{"formula": "allabogdanite (Fe2P)", "sg": "Pnma", "xc": "r²SCAN", "noncollinear stabilization energy relative to the most stable collinear configuration [meV per magnetic atom]": 0.0, "stabilisation energy of non-collinear magnetic order at fixed crystal structure [meV per magnetic atom]": 0.0, "noncoplanar energy gain ΔE vs. the lowest collinear or coplanar spin arrangement [meV per magnetic atom]": 0.0, "stabilisation energy of the lowest-energy order found (collinear or non-collinear) with respect to the candidate's own magnetic order [meV per magnetic atom]": 0.0, "net moment per magnetic atom from an unconstrained noncollinear calculation [Bohr magnetons]": 3.06, "magnetisation with non-collinear order allowed [T]": 1.07}